1. Sr6FeIr2O12 [C2/m], (100)-oriented surface, outermost layer a half-occupied layer of Fe, subsurface Sr: r2SCAN isotropic part of the surface stress tensor (positive for tension) 0.2 N/m
2. hexagonal Sb2Te [P-3m1], (01-11)-oriented surface, outermost layer a half-occupied layer of Te, subsurface Sb: r2SCAN+rVV10 isotropic part of the surface stress tensor (positive for tension) 0.8 N/m
3. Zn2Ni3O8 [P63mc], (10-10)-oriented surface, outermost layer 2 O, subsurface Zn2NiO: r2SCAN+U isotropic part of the surface stress tensor (positive for tension) 0.0 N/m
4. La3HfBi5 [P63/mcm], (11-20) surface, ending in Bi over 2 La: r2SCAN+rVV10 isotropic part of the surface stress tensor (positive for tension) 0.8 N/m
5. CoPdSb2 [P-3m1], (10-10)-oriented surface, outermost layer Sb, subsurface CoPd: r2SCAN isotropic part of the surface stress tensor (positive for tension) 0.4 N/m
6. monoclinic FeNbO4 [P2/c], (010)-oriented surface, outermost layer 2 O, subsurface Fe: r2SCAN+U isotropic part of the surface stress tensor (positive for tension) 2.0 N/m
7. K4Ge(P2S6)2 [C2/c], (110)-oriented surface, outermost layer S, subsurface K and 2 S: r2SCAN+rVV10 isotropic part of the surface stress tensor (positive for tension) 0.1 N/m
8. V3Au2 [I4/mmm], (001)-oriented surface, outermost layer Au, subsurface V: r2SCAN isotropic part of the surface stress tensor (positive for tension) 1.7 N/m